First-principles data

According to r2SCAN+rVV10, TlHCl$_2$ (space group I4/mcm) has a unit cell volume (Z = 4) of 378.7 Å³. At the PBEsol level, NbAu (space group Cmme) shows a unit cell volume (8 atoms) of 137.3 Å³.